DFT results

We ran r2SCAN+rVV10 with HSE06 band edges on Fm-3m K2SnCl6(100) on Fm-3m PbS(100), fit 3 and found that its valence band offset (K2SnCl6 relative to PbS) is -3.81 eV and its conduction band offset (K2SnCl6 relative to PbS) is -0.555 eV.
When Fm-3m Na2Te(111) on Fm-3m SrO(100) is calculated with r2SCAN+rVV10 with HSE06 band edges, the valence band offset (Na2Te relative to SrO) is 0.558 eV and the conduction band offset (Na2Te relative to SrO) is -1.50 eV.
When the InS(101)/Cu2O(111) heterojunction is calculated with r2SCAN+rVV10 with HSE06 band edges, the valence band offset (InS relative to Cu2O) is -0.434 eV and the conduction band offset (InS relative to Cu2O) is -0.498 eV.
When the CuAlTe2(001)/GaSb(100) heterojunction, fit 2 is calculated with r2SCAN+rVV10 (remark: not checked against measurements), the valence band offset (CuAlTe2 relative to GaSb) is -0.09 eV and the conduction band offset (CuAlTe2 relative to GaSb) is 1.18 eV.
We ran r2SCAN+rVV10 with HSE06 band edges on the P(010)/TlInTe2(100) heterojunction and found that its valence band offset (P relative to TlInTe2) is 0.699 eV and its conduction band offset (P relative to TlInTe2) is 0.179 eV.
We ran r2SCAN+rVV10 with HSE06 band edges on Fm-3m PbTe(100) on P42/mmc PtS(101) and found that its valence band offset (PbTe relative to PtS) is 0.469 eV.
We ran r2SCAN+rVV10 with HSE06 band edges on P-3m1 MgAl2C2(10-11) on I4/mmm Ca4As2O(001) and found that its valence band offset (MgAl2C2 relative to Ca4As2O) is 0.514 eV and its conduction band offset (MgAl2C2 relative to Ca4As2O) is 1.18 eV.
We ran r2SCAN+rVV10 with HSE06 band edges on the AlAs(110)/InBr(110) heterojunction and found that its valence band offset (AlAs relative to InBr) is 0.00202 eV and its conduction band offset (AlAs relative to InBr) is 0.676 eV.
We ran r2SCAN+rVV10 with HSE06 band edges on the CaS(100)/CdGeAs2(100) heterojunction and found that its valence band offset (CaS relative to CdGeAs2) is -1.88 eV and its conduction band offset (CaS relative to CdGeAs2) is 1.06 eV.
We ran r2SCAN+rVV10 with HSE06 band edges on P3121 Te(10-10) on Fm-3m BaS(100) and found that its valence band offset (Te relative to BaS) is 1.32 eV and its conduction band offset (Te relative to BaS) is -1.34 eV.
We ran r2SCAN+rVV10 with HSE06 band edges on P4/nmm BiOF(001) on R-3m CdCN2(01-12) and found that its valence band offset (BiOF relative to CdCN2) is -2.06 eV.
When the 4H SiC(11-20)/monoclinic BiVO4(010) heterojunction is calculated with r2SCAN+rVV10 with HSE06 band edges, the valence band offset (SiC relative to BiVO4) is 1.32 eV and the conduction band offset (SiC relative to BiVO4) is 1.32 eV.
We ran r2SCAN+rVV10 with HSE06 band edges on the AlN(11-20)/CdP2(100) heterojunction and found that its valence band offset (AlN relative to CdP2) is -1.69 eV and its conduction band offset (AlN relative to CdP2) is 1.84 eV.
We ran r2SCAN+rVV10 with HSE06 band edges on Pbam PbZrO3(001) on P63/mmc AgAlO2(10-10) and found that its valence band offset (PbZrO3 relative to AgAlO2) is 0.74 eV and its conduction band offset (PbZrO3 relative to AgAlO2) is 1.40 eV.
When the TiO2(110) [P4_2/mnm]/c-BN(110) heterojunction is calculated with r2SCAN+rVV10 with HSE06 band edges, the valence band offset (TiO2 relative to BN) is -0.96 eV and the conduction band offset (TiO2 relative to BN) is -3.38 eV.
We ran r2SCAN+rVV10 with HSE06 band edges on the LiF(100)/tetragonal BaTiO3(100) heterojunction and found that its valence band offset (LiF relative to BaTiO3) is -2.59 eV and its conduction band offset (LiF relative to BaTiO3) is 5.98 eV.